Simulation summary

cubic ZnAl (Pm-3m) | PET-OMat-S (machine-learned potential) | cell volume V 32.45 Å³ | number of formula units Z 1
tetragonal SnSi4C3Ge2 (I-4m2) | PBE | conventional cell volume 313.4 Å³ | number of formula units Z 2
hexagonal Na6AsBi (P-6m2) | PET-MAD-S 1.6 (machine-learned potential) | volume of the conventional unit cell 222.0 Å³ | number of formula units Z 1
tetragonal CuZnAuSiTe4 (I-4) | HSE06+D3 | conventional cell volume 426.9 Å³ | number of formula units Z 2 | volume per atom 26.68 Å³
cubic Ba4Ga6O12S (I-43m) | AM05 | unit cell volume 927.9 Å³ | number of formula units Z 2 | volume per atom 20.17 Å³
orthorhombic ScHfZr2 (Pnma) | PET-OMAD-S (machine-learned potential) | volume of the conventional unit cell (16 atoms) 357.6 Å³
orthorhombic MnGeS3 (C2221) | r2SCAN | unit-cell volume 464.6 Å³ | number of atoms in the cell 20 | volume per atom 23.23 Å³
trigonal diniobium carbide (P-3m1) | LAK | cell volume V 43.54 Å³ | number of formula units Z 1
monoclinic Cu2Hf3Si4 (C2/m) | r2SCAN | unit cell volume (Z = 2) 274.8 Å³ | volume per atom 15.27 Å³
CuGe2Bi3 (Imm2) | PET-MAD-S 1.6 (machine-learned potential) | unit-cell volume (12 atoms) 374.1 Å³
Ti2WGe2 (P4/mbm) | PET-OMat-S (machine-learned potential) | volume of the conventional unit cell (Z = 2) 157.2 Å³ | volume per atom 15.72 Å³
rhombohedral Ca2Pd3Al (R-3m) | r2SCAN | conventional cell volume (hexagonal axes) 339.3 Å³ | number of atoms in the cell 18
monoclinic Zr10PdPt (C2/m) | PBEsol | unit cell volume 492.1 Å³ | number of atoms in the cell 24
trigonal In5GaP5As (P3m1) | GFN1-xTB (tight binding) | cell volume (Z = 1) 311.4 Å³
tetragonal iron (I4/mmm) | PET-OMat-S (machine-learned potential) (remark: doubtful) | unit cell volume (2 atoms) 20.67 Å³ | volume per atom 10.33 Å³
monoclinic Y2Ag2Sn (P2/m) | r²SCAN+D3(BJ)-ATM | volume of the conventional unit cell (Z = 1) 116.8 Å³
BaSr3Si2O8 (P21) | r2SCAN | volume of the conventional unit cell 402.9 Å³ | number of atoms in the cell 28
cubic antiperovskite Ca3NAs | PBE | conventional cell volume (Z = 1) 108.5 Å³
tetragonal KTcO2F (P4/mmm) | r²SCAN+rVV10 | conventional cell volume (Z = 1) 63.55 Å³
hexagonal zinc sulphide (P6422) | PET-MAD-S 1.6 (machine-learned potential) | unit-cell volume (6 atoms) 106.4 Å³
RbBiSTe (R3m) | WC | unit cell volume (hexagonal axes, 12 atoms) 391.4 Å³ | volume per atom 32.62 Å³
trigonal Mg2Be2SSe3 (P3m1) | r2SCAN | volume of the conventional unit cell (8 atoms) 166.1 Å³ | volume per atom 20.77 Å³
rhombohedral Be4AlO4N (R-3m) | r²SCANh | cell volume V (hexagonal axes, 30 atoms) 216.3 Å³ | volume per atom 7.210 Å³
tetragonal Ti5Mn4Ag (P4/mmm) | r2SCAN | cell volume V 143.3 Å³ | number of atoms in the cell 10